Simulation summary

NaSc2Zr2C3Cl2 (No. 166) | r²SCAN+rVV10 | unit cell volume (hexagonal axes, Z = 3) 456.3 Å³
GaAl2Sb3 (No. 156) | r2SCAN meta-GGA | cell volume 176.0 Å³ | number of formula units Z 1
SnGeO4 (No. 12) | rigid-ion Morse (force field) | unit cell volume (24 atoms) 317.3 Å³
CdSn4SeTe4 (I4mm) | optB88-vdW | cell volume (20 atoms) 648.7 Å³ | volume per atom 32.43 Å³
InCrO3 (No. 62) | MACE-MPA-0 (machine-learned potential) (remark: not the ground state) | unit cell volume (Z = 4) 221.0 Å³
AuPbBi (No. 216) | MACE-MPA-0 (machine-learned potential) | volume of the conventional unit cell (12 atoms) 354.7 Å³
Ta5Si3B (No. 193) | r2SCAN meta-GGA | unit cell volume (18 atoms) 261.5 Å³
Ti3NiAl2N (No. 227) | r2SCAN meta-GGA | unit-cell volume (Z = 16) 1450 Å³
Ca3Mn2Zn2P4 (No. 12) | DFT (PBE) | volume of the unit cell 436.7 Å³ | number of formula units Z 2
Ga2SiTe (No. 156) | DFT (PBE) | unit cell volume 107.4 Å³ | number of atoms in the cell 4
antifluorite Rb2O (No. 225) | DFT (PBE) | volume of the unit cell 325.3 Å³ | number of atoms in the cell 12
CaCuBN (No. 129) | PET-OMAD-S (machine-learned potential) | cell volume V (8 atoms) 95.84 Å³ | volume per atom 11.98 Å³
La2CoPtGe4 (Amm2) | PET-OMat-S (machine-learned potential) | volume of the unit cell 327.4 Å³ | number of formula units Z 2
Na2Se (No. 43) | r2SCAN meta-GGA | volume of the conventional unit cell (Z = 8) 602.0 Å³ | volume per atom 25.08 Å³
RbSr2Nb3O10 (No. 123) | HSE06 hybrid DFT | unit-cell volume 235.0 Å³ | number of atoms in the cell 16
Y2(CO3)2(SO4) (Fdd2) | r2SCAN meta-GGA | volume of the unit cell (Z = 8) 1430 Å³
Y4CdAs4S (No. 160) | PET-OMat-S (machine-learned potential) | cell volume V (hexagonal axes) 980.0 Å³ | number of formula units Z 3 | volume per atom 32.67 Å³
ScInTe2 (R-3m) | r2SCAN meta-GGA | unit cell volume (hexagonal axes) 370.1 Å³ | number of atoms in the cell 12
Hf2TeSe (No. 187) | BEEF-vdW | unit cell volume (4 atoms) 85.68 Å³
ZnGeN2 (I-42d) | r2SCAN meta-GGA | cell volume 181.1 Å³ | number of atoms in the cell 16 | volume per atom 11.32 Å³
WAs2 (No. 139) | PBE+D3(BJ) (remark: doubtful: it relaxed to a cell whose proportions differ from the given one's by over 8%) | unit cell volume 103.9 Å³ | number of atoms in the cell 6 | volume per atom 17.31 Å³
TiCo3 (R-3m) | EAM (force field) | unit-cell volume (hexagonal axes, Z = 3) 151.5 Å³
Ni2ZnSi (No. 225) | r2SCAN meta-GGA | conventional cell volume 177.9 Å³ | number of atoms in the cell 16
Ta2WCN2 (Amm2) | r2SCAN meta-GGA | conventional cell volume (12 atoms) 128.2 Å³
Fr2AgAsBr6 (Fm-3m) | r²SCAN+rVV10 | volume of the unit cell (40 atoms) 1300 Å³
CaCo6O12 (C2/c) | r²SCAN+U | unit cell volume (Z = 4) 867.9 Å³ | volume per atom 11.42 Å³
Hf2ZrRuN4 (No. 187) | DFT (PBEsol) | unit cell volume (Z = 1) 89.16 Å³ | volume per atom 11.14 Å³
AgZnSO4F (C2/c) | r2SCAN meta-GGA | volume of the conventional unit cell (32 atoms) 386.5 Å³
zinc-blende AlAs | PBE+D3(BJ) | volume of the unit cell 182.5 Å³ | number of formula units Z 4 | volume per atom 22.82 Å³
C5FeO5 (No. 15) | rVV10 | conventional cell volume 666.7 Å³ | number of formula units Z 4
PtInAl (No. 216) | r2SCAN meta-GGA | cell volume (12 atoms) 235.6 Å³
famatinite-type In3GaAs4 | r2SCAN meta-GGA | volume of the conventional unit cell (16 atoms) 431.3 Å³